Simulation summary

1. Y3PdAl3Si2 (space group P-62m, #189): r2SCAN cell volume V (9 atoms) 174.4 Å³, volume per atom 19.37 Å³
2. Cs2AuScH6 (space group Cm, #8): PBEsol unit cell volume (Z = 2) 430.5 Å³
3. Ba2SrSnO (space group Imma): r²SCAN+rVV10 unit cell volume 610.2 Å³, number of formula units Z 4, volume per atom 30.51 Å³
4. La3CuAl3Si2 (space group P-62m, #189): PET-OMat-S (machine-learned potential) cell volume 198.3 Å³, number of atoms in the cell 9
5. Mn3Ta6O11 (space group P-3m1, #164): r²SCAN+U unit cell volume (Z = 1) 245.0 Å³
6. PbMg2Se3 (space group P21/m): PBEsol volume of the conventional unit cell (12 atoms) 275.6 Å³
7. iron antimonate (FeSbO4) (space group I4_1md, #109): PBE unit cell volume 270.8 Å³, number of atoms in the cell 24
8. C40 chromium disilicide (space group P6_222, #180): vdW-DF3-opt2 unit-cell volume 106.2 Å³, number of atoms in the cell 9
9. Ba2AlSnAs (space group P21/m): r2SCAN cell volume 364.8 Å³, number of atoms in the cell 10
10. Hf2CN (space group C2/m): PBE cell volume V (16 atoms) 194.7 Å³
11. Pd5SnGe (space group P4/mmm, #123): r2SCAN unit-cell volume (7 atoms) 113.0 Å³
12. titanium orthosilicate (TiSiO4) (space group P2, #3): r²SCAN+D3(BJ) unit cell volume (18 atoms) 265.7 Å³
13. GaNbF6 (space group R-3, #148): r2SCAN cell volume (hexagonal axes, Z = 3) 421.9 Å³
14. AlTiSe3 (space group Pnma, #62): r²SCAN+rVV10 volume of the conventional unit cell (40 atoms) 876.4 Å³
15. iseite (Mn2Mo3O8): RPBE volume of the conventional unit cell (26 atoms) 310.2 Å³, volume per atom 11.93 Å³
16. FePt2 (space group I4/mmm, #139): r2SCAN volume of the conventional unit cell 86.28 Å³, number of atoms in the cell 6, volume per atom 14.38 Å³